Simulation summary

Compound & Space group & System & Functional & Calculated E_gap [eV] \\
\hline
C5H6O2 & P212121, No. 19 & - & HSE06 & 3.82 \\
Y2PtSe & R-3m, No. 166 & - & HSE06 & 0.00 \\
ZrIrGa5 & P4/mmm, No. 123 & (001) in-plane biaxial strain of -2% & v2-sregTM & 0.00 \\
Cu2Ag7 & P-31m & - & HSE06 & 0.00 \\
(100)-oriented NaAgIn2Te4 surface & I-42m, No. 121 & film 6.4 angstroms in thickness & PBEsol & 0.44 \\
scheelite-type BaWO4 & I41/a & on the r2SCAN structure & HSE06 & 6.33 \\
NiSi2P3 & Imm2, No. 44 & uniaxially strained by +3% along [100] & SCAN+rVV10 & 0.00 \\
Al3BN4 & P-43m, No. 215 & under an applied pressure of 6 GPa & r²SCAN+D4 & 4.00 \\